Q: What does r²SCAN+rVV10 give for triclinic C₇H₉Cl₄Hg₂NO [P1̄]?
A: The effective mass of holes at 17° to the a-axis is 7.1 m₀, the hole mass along an axis tilted 11° from [111̄] is 13 m₀ and the hole mass along an axis tilted 13° from [011] is 24 m₀.

Task: estimate the PET-MAD-S 1.6 (machine-learned potential) result for cubic LiMgZrAu [F4̄3m] (remark: without LO-TO splitting).
Answer: top zone-centre optical mode 348 cm^-1